Simulation summary

With PBEsol, we obtain for NbVF6 (Fm-3m) (remark: not the ground state) a conventional cell volume (32 atoms) of 503.9 Å³.
With rVV10, we obtain for C4H6N2O2Ge (Pmmn) a conventional cell volume of 332.0 Å³ and a number of formula units Z of 2.
Calculations on cubic BaZrO3 (Pm-3m) with AM05 yield a conventional cell volume (Z = 1) of 73.88 Å³ and a volume per atom of 14.78 Å³.
Calculations on Tl3ClBr2 (Immm) with BEEF-vdW yield a conventional cell volume (Z = 2) of 475.1 Å³ and a volume per atom of 39.59 Å³.
With r2SCAN, we obtain for Ta3Nb2Ru (Imma) a conventional cell volume (Z = 4) of 410.6 Å³.
With HSE06, we obtain for MnSc2O4 (Fd-3m) a conventional cell volume of 688.8 Å³ and a number of atoms in the cell of 56.
With PBE+D3(BJ), we obtain for TiNbS4 (P-1) a conventional cell volume (6 atoms) of 108.5 Å³.
Calculations on Na2TlInF6 (Pc) with r2SCAN yield a conventional cell volume (20 atoms) of 299.0 Å³.